Calculated properties

Q: What does MACE-MPA-0 (machine-learned potential) give for AlSi2NbO8 [I-4m2]?
A: The unit-cell volume is 241.6 Å³ and the number of formula units Z is 2.